Simulation summary

monoclinic La2N6Sr3U (C2/m); r2SCAN shifted to the HSE06 gap; refractive index at 589 nm (perpendicular to the ab plane): 2.76; refractive index at 589 nm (along a): 2.93; refractive index at 589 nm (along b): 2.94
tetragonal ordered Ga0.75Al0.25P (I-42m), P_Al defect; r2SCAN with HSE06 band edges; zero phonon line (electron capture at charge +2): 1.19 eV; relaxation energy (electron capture at charge +2): 0.27 eV; mean phonon energy (electron capture at charge +2): 34 meV; lower bound on the Huang Rhys factor (electron capture at charge +2): 8.1; classical barrier to nonradiative capture (electron capture at charge +2): 0.78 eV; emission peak if radiative (electron capture at charge +2): 0.92 eV
orthorhombic PtSc3Zn (Cmcm); r2SCAN; largest spin moment within a sphere: 0.34 μB
tetragonal BaCuFSe (P4/nmm); B3LYP; volume: 21.8 Å³/atom